* Ca2Ta2O7 (calcium pyrotantalate) in C2/m, monoclinic: DFT (r2SCAN) cell volume (Z = 2) 352.5 Å³
* zinc lead tin telluride (ZnPb2Sn2Te5) in Imm2, orthorhombic: hybrid DFT (HSE06) cell volume 638.8 Å³, number of formula units Z 2, volume per atom 31.94 Å³
* sodium lithium fluoride (Na3LiF4) in Pm-3m, cubic: DFT (PBE) cell volume 96.45 Å³, number of formula units Z 1, volume per atom 12.06 Å³
* tungsten molybdenum chromium nitride (WMo2CrN4) in P-6m2, hexagonal: DFT (PBEsol) cell volume 75.18 Å³, number of atoms in the cell 8, volume per atom 9.398 Å³
* Na2H2OTe in Pm, monoclinic: DFT (PBEsol) cell volume (Z = 1) 105.5 Å³
* intermetallic La6Zn7 in R-3m, rhombohedral: DFT (r2SCAN) cell volume (hexagonal axes, Z = 3) 935.6 Å³
* cubic vanadium monoxide: DFT (PBE) (remark: not the ground state) cell volume (Z = 4) 76.86 Å³
* Co7Ga in Fm-3m: DFT (r2SCAN) cell volume 357.8 Å³, number of atoms in the cell 32